Calculated properties

DFT (r2SCAN) run on V2O5 (#85), element: Li finished: calculated band gap after filling with lithium = 0.29 eV